DFT results

According to r2SCAN, LiBaHS (P4/nmm, no. 129) has a ρ_calc of 3.72 g/cm³ and an E_coh of 3.65 eV atom⁻¹.

According to r2SCAN, K2TlAsS3 (Cm, no. 8) has a ρ_calc of 3.81 g/cm³, a decomposition energy ΔEd (compound minus competing phases) of 30 meV/atom and an E_coh of 3.08 eV atom⁻¹.

According to r2SCAN, YPaC2 (R-3m, no. 166) has a ρ_calc of 8.54 g/cm³, an E_coh of 7.01 eV atom⁻¹ and a density of states at the Fermi level of 0.133 per eV per atom.

According to r2SCAN, KCuO3 (Pm-3m, no. 221) has a ρ_calc of 4.30 g/cm³, a decomposition energy ΔEd (compound minus competing phases) of 494 meV/atom, an E_coh of 3.09 eV atom⁻¹ and a density of states at the Fermi level of 0.92 per eV per atom.